- La3Sn (space group Pm-3m, #221): r2SCAN magnetic moment per formula unit 0.83 μB
- YZrAu2 (space group Fm-3m, #225): PBEsol total spin moment per formula unit 0.00 μB
- ScAuGe (space group F-43m, #216): r2SCAN total spin moment 0.00 μB per formula unit
- Gd4CH2Se3 (space group P6_3/mmc, #194): PBE net moment per formula unit 0.00 μB
- InCrGaF6 (space group C2, #5): LDA+U magnetic moment 4.00 μB per formula unit
- CdCoAl4O8 (space group F-43m): B1WC (remark: another spin order may be lower) magnetic moment 3.00 μB per formula unit
- SrV2As2O10 (space group Fdd2): PBE+U (remark: another spin order may be lower) total magnetic moment per formula unit 2.00 Bohr magnetons
- Y2GeI2 (space group R-3m, #166): r²SCAN+D4 total spin moment 0.00 μB/formula unit